* Ag2 In1 Zr1 (P4mm): r2SCAN absolute value of the nuclear quadrupole coupling constant of indium 63.3 MHz, highest NQR transition frequency for In 10.5 MHz
* Ir1 Ni1 Zr1 (P63/mmc): r2SCAN absolute value of the nuclear quadrupole coupling constant of nickel 12.7 MHz, highest NQR transition frequency for Ni 6.35 MHz
* Cl6 Sr1 Zr1 (R-3): r2SCAN+rVV10 absolute value of the nuclear quadrupole coupling constant of zirconium 0.731 MHz, highest NQR transition frequency for Zr 0.219 MHz, electric field gradient Vzz at Cl 6.71 ×10²¹ V/m², asymmetry parameter of the electric field gradient at Cl 0.28, absolute value of the nuclear quadrupole coupling constant of chlorine 13.3 MHz, highest NQR transition frequency for Cl 6.71 MHz
* Ta1 Ti2 (P6/mmm): r2SCAN absolute value of the nuclear quadrupole coupling constant of tantalum 300 MHz, highest NQR transition frequency for Ta 64.3 MHz
* Al1 Cu2 La1 Zn1 (I-4m2): r2SCAN absolute value of the nuclear quadrupole coupling constant of copper 8.13 MHz, highest NQR transition frequency for Cu 4.66 MHz, electric field gradient Vzz at Zn 0.34 ×10²¹ V/m², asymmetry parameter of the electric field gradient at Zn 0.00, absolute value of the nuclear quadrupole coupling constant of zinc 1.01 MHz, highest NQR transition frequency for Zn 0.302 MHz
* Ge2 La1 Ta1 Ti1 (I-4m2): r2SCAN absolute value of the nuclear quadrupole coupling constant of titanium 17.5 MHz, highest NQR transition frequency for Ti 3.74 MHz, electric field gradient Vzz at Ta 2.15 ×10²¹ V/m², asymmetry parameter of the electric field gradient at Ta 0.00, absolute value of the nuclear quadrupole coupling constant of tantalum 165 MHz, highest NQR transition frequency for Ta 35.3 MHz
* Al1 Ba2 Sn4 Zn3 (P-4m2): r2SCAN absolute value of the nuclear quadrupole coupling constant of aluminum 4.65 MHz, highest NQR transition frequency for Al 1.39 MHz
* HgIn2ICl (C2/m): r2SCAN+rVV10 absolute value of the nuclear quadrupole coupling constant of chlorine 1.87 MHz, highest NQR transition frequency for Cl 0.936 MHz
* Cs1 I6 K2 Sb1 (R3): r2SCAN+rVV10 absolute value of the nuclear quadrupole coupling constant of antimony 5.31 MHz, highest NQR transition frequency for Sb 1.59 MHz
* C1 Fe1 Mg1 Mn2 (P4/mmm): r2SCAN absolute value of the nuclear quadrupole coupling constant of manganese 76.5 MHz, highest NQR transition frequency for Mn 22.9 MHz, electric field gradient Vzz at Fe -8.56 ×10²¹ V/m², asymmetry parameter of the electric field gradient at Fe 0.16, electric field gradient Vzz at C -0.52 ×10²¹ V/m², asymmetry parameter of the electric field gradient at C 0.85
* Ba1 O8 Sc1 V2 (P-3m1): r2SCAN absolute value of the nuclear quadrupole coupling constant of scandium 14.8 MHz, highest NQR transition frequency for Sc 3.17 MHz, electric field gradient Vzz at V -0.01 ×10²¹ V/m²
* InMo3Se3 (P63/m): r2SCAN+rVV10 absolute value of the nuclear quadrupole coupling constant of molybdenum 3.52 MHz, highest NQR transition frequency for Mo 0.974 MHz, electric field gradient Vzz at Se -7.29 ×10²¹ V/m², asymmetry parameter of the electric field gradient at Se 0.69
* Ba1 Hf1 Li2 S4 (I-42m): r2SCAN absolute value of the nuclear quadrupole coupling constant of barium 11.9 MHz, highest NQR transition frequency for Ba 5.97 MHz, electric field gradient Vzz at Hf -3.49 ×10²¹ V/m², asymmetry parameter of the electric field gradient at Hf 0.00, absolute value of the nuclear quadrupole coupling constant of hafnium 285 MHz, highest NQR transition frequency for Hf 61.0 MHz
* Fe1 La3 Li1 O8 Sr1 (Amm2): r2SCAN+U absolute value of the nuclear quadrupole coupling constant of strontium 25.3 MHz, highest NQR transition frequency for Sr 4.21 MHz, electric field gradient Vzz at Fe 5.99 ×10²¹ V/m², asymmetry parameter of the electric field gradient at Fe 0.10
* Br6 In1 Mg1 Na1 (P-31c): r2SCAN+rVV10 absolute value of the nuclear quadrupole coupling constant of magnesium 0.157 MHz, highest NQR transition frequency for Mg 0.047 MHz, electric field gradient Vzz at In 0.28 ×10²¹ V/m², asymmetry parameter of the electric field gradient at In 0.00, absolute value of the nuclear quadrupole coupling constant of indium 5.25 MHz, highest NQR transition frequency for In 0.875 MHz
* Zr3PdPtAuZn3 (P-6): r2SCAN absolute value of the nuclear quadrupole coupling constant of palladium 225 MHz, highest NQR transition frequency for Pd 67.5 MHz, electric field gradient Vzz at Zn 2.44 ×10²¹ V/m², asymmetry parameter of the electric field gradient at Zn 0.90, absolute value of the nuclear quadrupole coupling constant of zinc 7.19 MHz, highest NQR transition frequency for Zn 1.93 MHz
* Ce1 O6 Sr1 Ti2 (I-42m): r2SCAN+U absolute value of the nuclear quadrupole coupling constant of titanium 3.95 MHz, highest NQR transition frequency for Ti 0.847 MHz
* Re6 S11 Sr2 (R-3c): r2SCAN absolute value of the nuclear quadrupole coupling constant of rhenium 450 MHz, highest NQR transition frequency for Re 129 MHz
* C1 Na2 Ni1 O7 S1 (P21/m): r2SCAN+U absolute value of the nuclear quadrupole coupling constant of sulfur 1.72 MHz, highest NQR transition frequency for S 0.860 MHz
* Ca4 Sr1 Zn1 (P4/mmm): r2SCAN absolute value of the nuclear quadrupole coupling constant of zinc 0.585 MHz, highest NQR transition frequency for Zn 0.176 MHz
* Bi1 K3 S3 (P213): r2SCAN+rVV10 absolute value of the nuclear quadrupole coupling constant of sulfur 22.5 MHz, highest NQR transition frequency for S 11.3 MHz
* Na2 Pb3 S6 Th1 (C2/m): r2SCAN+rVV10 absolute value of the nuclear quadrupole coupling constant of thorium 561 MHz, highest NQR transition frequency for Th 152 MHz
* B4 Co1 Hf1 (Pbam): r2SCAN absolute value of the nuclear quadrupole coupling constant of cobalt 35.8 MHz, highest NQR transition frequency for Co 7.06 MHz
* I8 In3 Rb3 Sr1 (R-3m): r2SCAN+rVV10 absolute value of the nuclear quadrupole coupling constant of strontium 2.68 MHz, highest NQR transition frequency for Sr 0.447 MHz, electric field gradient Vzz at In 0.83 ×10²¹ V/m², asymmetry parameter of the electric field gradient at In 0.76, absolute value of the nuclear quadrupole coupling constant of indium 15.5 MHz, highest NQR transition frequency for In 2.46 MHz